Simulation summary

BaCuP (Pnma) by r²SCAN → net magnetic moment 0.00 μB per formula unit
EuBeSiO4 (P6_3, No. 173) by r²SCAN+rVV10 (remark: the magnetic order is undecided) → net magnetic moment 7.0 μB per formula unit
V2Mn2Fe (P4/nmm, No. 129) by r²SCAN → net magnetic moment 4.43 μB per formula unit
GdCoIn5 (P4/mmm, No. 123) by r²SCAN → net magnetic moment 0.00 μB per formula unit
Ti4Mo3Zn (R-3m) by r²SCAN → net magnetic moment 3.6 μB per formula unit
BiWO4F (P21/c) by r²SCAN+rVV10 → net magnetic moment 0.00 μB per formula unit
Hf4Mn5NiSi2 (Amm2, No. 38) by r²SCAN → net magnetic moment 5.29 μB per formula unit
VReSe4 (P-6m2) by rev-vdW-DF2 (remark: another spin order may be lower) → net magnetic moment 0.98 μB per formula unit